DFT results

GeO8Ti2Zr (space group Pm) / r2SCAN meta-GGA / volume of the conventional unit cell 206.2 Å³ / number of formula units Z 1 / volume per atom 17.18 Å³
Cu2F8Mn (space group I-42m) / r2SCAN+U / volume of the conventional unit cell (22 atoms) 228.6 Å³
Cd3STe2 (space group Imm2) / Stillinger-Weber (force field) / cell volume (Z = 2) 367.9 Å³ / volume per atom 30.66 Å³
AgAuIn2S4 (space group I-4) / PET-OMat-S (machine-learned potential) / unit cell volume (Z = 2) 400.6 Å³
LiSeTeY (space group R3m) / PET-MAD-S 1.6 (machine-learned potential) / unit cell volume (hexagonal axes, Z = 3) 309.1 Å³
PPt3Sb (space group P4mm) / r2SCAN meta-GGA / cell volume 91.65 Å³ / number of atoms in the cell 5
Na3O5Ru (space group P3_121) / r2SCAN meta-GGA / volume of the conventional unit cell (Z = 3) 348.0 Å³ / volume per atom 12.89 Å³
Ba2TiO4 (space group Ama2) / r2SCAN meta-GGA / volume of the unit cell (Z = 4) 513.5 Å³ / volume per atom 18.34 Å³